| Crystal | Space group | Case | Theory | Result |
|---|---|---|---|---|
| Sr2Ni4InSb3 | P-4m2 | - | r²SCAN | bandgap calculated with spin–orbit coupling (SOC) 0.00 eV |
| Ba₂Ge₅Pt₃ | Ibam, #72 | - | r²SCAN | intraband plasma frequency 3.26 eV; root-mean-square Fermi velocity 4.91 ×10⁵ m/s; ρ0λ product 24.5 ×10⁻¹⁶ Ω m²; ħω_p,min 2.62 eV; maximum plasma frequency 3.62 eV; resistivity scaling figure of merit ρλ for the best axis 19.7 ×10⁻¹⁶ Ω m² |
| HgO₆V₂ | Pbca, #61 | - | DD-RSH-CAM with spin-orbit coupling | computed band gap Eg 4.22 eV |
| CdPb₃Te₄ | Cmmm, #65 | - | GFN1-xTB (tight binding) | lowest q = 0 optical phonon frequency ν_opt (minus sign if imaginary) 29.58 cm-1 |
| Sr4PtCu3 | Pmm2 | - | r²SCAN | absorption cross section per particle volume (C_abs/V) for a small sphere immersed in water, 400 to 700 nm 30 μm²/μm³; absorption cross section per particle volume (C_abs/V) for a small sphere immersed in water, 700 to 1350 nm 8.9 μm²/μm³ |
| La2CuZn4Ga3 | P2 | - | r²SCAN | lattice parameter a 6.074 Å; b-axis length 10.43 Å; lattice parameter c 9.565 Å |
| AuInO₄Zn₂ | P6̄m2, #187 | (101̄0) surface plane | r²SCAN | specific surface energy 0.99 J/m^2 |
| B₄CrMg | Immm, #71 | - | r²SCAN | dNN(B–B) 1.70 Å; distance between the nearest chromium and boron atoms 2.37 Å; distance between the nearest magnesium and boron atoms 2.38 Å |